r2SCAN+U predicts that NiCr3O6 in No. 2 has a unit cell volume of 193.0 Å³ and a number of formula units Z of 2. r²SCAN gives Ca2NiSi in R3m a cell volume (hexagonal axes, 12 atoms) of 316.7 Å³ and a volume per atom of 26.39 Å³. LDA gives germanium-III a unit cell volume (12 atoms) of 243.1 Å³. r²SCAN gives LaY2Ni in Cmcm a volume of the unit cell of 453.4 Å³ and a number of atoms in the cell of 16. MACE-MPA-0 (machine-learned potential) gives BaScAu in No. 129 a unit cell volume of 185.6 Å³, a number of atoms in the cell of 6 and a volume per atom of 30.93 Å³. r²SCAN predicts that CrMoRu in No. 74 has a unit cell volume of 165.3 Å³ and a number of atoms in the cell of 12. PBEsol gives UOTe in P4/nmm a volume of the unit cell (6 atoms) of 114.4 Å³. BEEF-vdW gives Sr2Zn3Cd5 in No. 115 a volume of the unit cell of 261.7 Å³ and a number of formula units Z of 1. SCAN gives MgMnF6 in P312 a volume of the unit cell (8 atoms) of 87.89 Å³ and a volume per atom of 10.99 Å³. r²SCAN predicts that Ba2ZrTiO6 in No. 225 has a cell volume (40 atoms) of 549.5 Å³. r²SCAN gives Ni7Pt3 in Pmm2 a cell volume of 121.8 Å³, a number of formula units Z of 1 and a volume per atom of 12.18 Å³. r2SCAN+rVV10 predicts that SrBr2·H2O in No. 62 has a unit cell volume (24 atoms) of 444.0 Å³ and a volume per atom of 18.50 Å³. PBEsol gives TaPt8 in I4/mmm a volume of the unit cell of 272.8 Å³ and a number of atoms in the cell of 18. r²SCAN gives perovskite BaZrS3 in Pnma a unit cell volume (Z = 4) of 503.0 Å³ and a volume per atom of 25.15 Å³. r²SCAN predicts that SrZnOTe in No. 186 has a cell volume of 187.3 Å³ and a number of atoms in the cell of 8. r2SCAN+U gives Na3Cu3O4 in No. 12 a unit cell volume of 238.6 Å³ and a number of atoms in the cell of 20. r²SCAN gives Li2Ca in No. 227 a unit cell volume (Z = 8) of 685.7 Å³. r2SCAN+rVV10 predicts that CaAlAs in No. 129 has a unit cell volume (6 atoms) of 148.6 Å³ and a volume per atom of 24.77 Å³. PBE predicts that MgPt in No. 221 has a volume of the unit cell (2 atoms) of 32.18 Å³. r2SCAN+rVV10 gives Tl2SeBr6 in I4/m a volume of the unit cell of 545.8 Å³ and a number of atoms in the cell of 18. PBEsol gives Sn6S5Te in No. 12 a cell volume V of 596.1 Å³, a number of formula units Z of 2 and a volume per atom of 24.84 Å³. PBEsol gives beta-tin(IV) nitride a unit cell volume of 231.9 Å³ and a number of formula units Z of 2. r2SCAN+rVV10 gives Y6CN2 in No. 12 a unit cell volume (18 atoms) of 389.3 Å³. PBEsol predicts that Sr2CaHf3O9 in No. 123 has a unit cell volume of 206.0 Å³ and a number of atoms in the cell of 15. r²SCAN predicts that Ca2NiIrO6 in No. 12 has a unit cell volume of 226.0 Å³ and a number of atoms in the cell of 20. PET-OMat-S+D3(BJ) (machine-learned potential) gives MgAl2Se4 in No. 166 a unit cell volume (hexagonal axes) of 499.9 Å³, a number of formula units Z of 3 and a volume per atom of 23.81 Å³. HSE06+D3 gives Bi2SiS5 in No. 2 a volume of the conventional unit cell (16 atoms) of 363.2 Å³. PBEsol gives NpCuSbO in No. 129 a unit-cell volume of 136.8 Å³, a number of atoms in the cell of 8 and a volume per atom of 17.11 Å³. r2SCAN+rVV10 predicts that BiSnGeO5 in I41 has a unit cell volume of 1590 Å³ and a number of formula units Z of 16. PW91 predicts that LuCdGe in No. 186 has a unit cell volume (Z = 2) of 129.3 Å³. r²SCAN gives Ti3Pd2C2 in R-3m a conventional cell volume (hexagonal axes) of 265.7 Å³ and a number of atoms in the cell of 21. WC gives CoNiSi4 in No. 59 a conventional cell volume (12 atoms) of 153.5 Å³ and a volume per atom of 12.79 Å³.